- Ga3TiO6 in C2/m, no. 12: PET-MAD, harmonic, on a structure that the potential relaxed and DFT didn't ratio of the lowest phonon gap's upper edge to its lower (1 if there is no gap) by a learned potential 1, zero-point energy by a learned potential 69.5 meV per atom, vibrational entropy at 298 K by a learned potential 182 J/(mol K)
- TaAlGe in Fdd2: a learned potential, harmonic, on a structure that the potential relaxed and DFT didn't ratio of the lowest phonon gap's upper edge to its lower (1 if there is no gap) by a learned potential 1.14, zero-point energy by a learned potential 37.2 meV per atom, vibrational entropy at 298 K by a learned potential 87.9 J/(mol K)
- GaHfSbO6 in Pna2_1, no. 33: PET-MAD, harmonic, on a structure that the potential relaxed and DFT didn't ratio of the lowest phonon gap's upper edge to its lower (1 if there is no gap) by a learned potential 1, zero-point energy by a learned potential 73.2 meV per atom, vibrational entropy at 298 K by a learned potential 153.0 J/(mol K)
- Nb3SbS6 in P6_3/mcm, no. 193, element: Sb: PET-MAD, harmonic, on a structure that the potential relaxed and DFT didn't ratio of the lowest phonon gap's upper edge to its lower (1 if there is no gap) by a learned potential 1.26, zero-point energy by a learned potential 44.3 meV per atom, vibrational entropy at 298 K by a learned potential 259 J/(mol K), mean frequency of Sb's vibrations by a learned potential 92 cm⁻¹, mean force constant of Sb by a learned potential 67 N/m, root-mean-square displacement of Sb along one axis at 0 K by a learned potential 0.0402 Å